Computed values

We ran HISS on Sr2FeNbO6 (No. 12) (-1.2% uniaxial strain parallel to [010]) (remark: not the ground state) and found that its calculated energy gap is 3.6 eV. Experimentally, unstrained Sr2FeNbO6 (cubic double perovskite, Fm-3m) has a band gap of 2.06 eV. We ran DFT-HSE06 on TiSi2N4 (No. 164) and found that its calculated energy gap is 1.6 eV. When Sc5GaN6 (C2/m) (+3% biaxial strain in the (001) plane) is calculated with GW (G₀W₀@PBEsol), the calculated energy gap is 1.4 eV. We ran r²SCAN+rVV10 on TiNiSb (No. 216) and found that its calculated energy gap is 0.0 eV. We ran DFT-r2SCAN on SrCaPt2 (No. 187) and found that its calculated energy gap is 0.0 eV. We ran DFT-HSE06 on CaZn3Ge2 (No. 12) and found that its calculated energy gap is 0.0 eV. When C4H6N4O3S2 (No. 2) (under biaxial strain of -0.5% in the (100) plane) is calculated with DD-r²SCANH, the calculated energy gap is 6.1 eV. We ran G0W0 with spin-orbit coupling on Ba2WO4(O2) (No. 14) and found that its calculated energy gap is 5.0 eV. We ran rVV10 on CrNi4 (No. 87) and found that its calculated energy gap is 0.0 eV. When NaH2I (No. 11) is calculated with N12, the calculated energy gap is 4.3 eV. When CuIrO4 (No. 65) is calculated with DFT-HSE06, the calculated energy gap is 0.0 eV. When the (10-10) surface of Hf2AlB6 (P6/mmm) (4.6 Å film) is calculated with optB88-vdW, the calculated energy gap is 0.0 eV. When CsPuCl14 (C2) is calculated with DFT-HSE06, the calculated energy gap is 0.0 eV. We ran DFT-HSE06 on PuO(OH) (P21/m) and found that its calculated energy gap is 2.8 eV. We ran HSE06+D3 on rhombohedral S (No. 148) (external pressure of 1 GPa) and found that its calculated energy gap is 3.2 eV. In the lab, S (orthorhombic, Fddd) at ambient pressure shows a band gap of 2.6 eV. We ran DFT-HSE06 on BiCrTeO6 (No. 163) and found that its calculated energy gap is 3.7 eV.